Simulation summary

[PBEsol] Au (space group Fm-3m): volume of the conventional unit cell = 67.89 Å³, number of atoms in the cell = 4
[r2SCAN] V6PdGe (space group Pm-3): volume of the conventional unit cell = 109.8 Å³, number of formula units Z = 1
[PBEsol] Sr2HfZrN4 (space group C2/m): volume of the conventional unit cell = 226.0 Å³, number of formula units Z = 2
[r²SCAN+U] Cu2MoO5 (space group C2/m): volume of the conventional unit cell (Z = 4) = 426.9 Å³
[HSEsol] LaAg3O4 (space group Pm-3n): volume of the conventional unit cell = 221.2 Å³, number of atoms in the cell = 16
[HSE06] KRhS2 (space group C2/m): volume of the conventional unit cell (Z = 2) = 160.6 Å³
[r2SCAN] TlLaO2 (space group R-3m): volume of the conventional unit cell (hexagonal axes) = 231.5 Å³, number of atoms in the cell = 12
[r²SCAN+U] FeRuBr3Cl3 (space group P3): volume of the conventional unit cell (Z = 1) = 214.9 Å³
[MACE-MPA-0 (machine-learned potential)] YInO3 (yttrium indate) (space group R3c): volume of the conventional unit cell (hexagonal axes, Z = 6) = 423.6 Å³, volume per atom = 14.12 Å³
[optB88-vdW] NbW2Ge3Si3 (space group I4mm): volume of the conventional unit cell (18 atoms) = 272.7 Å³, volume per atom = 15.15 Å³
[r2SCAN] In2CuAg (space group Pm): volume of the conventional unit cell = 77.81 Å³, number of atoms in the cell = 4, volume per atom = 19.45 Å³
[PET-OMat-S+D3(BJ) (machine-learned potential)] GaAl3AsSb3 (space group R3m): volume of the conventional unit cell (hexagonal axes, 24 atoms) = 657.7 Å³